Calculated properties

| compound | symmetry | case | method | standard deviation of the hydrogen adsorption energy over the BEEF-vdW ensemble [eV] | BEEF-vdW ensemble standard deviation of the CO adsorption energy [eV] | BEEF-vdW ensemble uncertainty in the adsorption energy difference between H and CO [eV] |
|---|---|---|---|---|---|---|
| IrCu | P4/nmm | (001) face | the study of adsorption in BEEF-vdW (on RPBE's structures) | 0.13 | 0.13 | 0.06 |